compound & space group & system & functional & result \\
\hline
TaHTeSe & R3m, rhombohedral & - & r2SCAN+rVV10 & mean Bader basin volume (Ta) 12.7 Å³; mean Bader basin volume (H) 4.8 Å³; mean Bader basin volume (Te) 30.6 Å³; mean Bader basin volume (Se) 27.0 Å³ \\
VP2S6 & P1 & - & r2SCAN+rVV10 & site moments (V) 1.10 μB \\
Hf4TiC5 & I4/m & - & r2SCAN & formation energy -1.0 eV per atom \\
Ge₂O₃ & R3̄, rhombohedral & nanosheet, 1 monolayer & rev-vdW-DF2 & hole mass (harmonic mean over directions) 1.206 m_e \\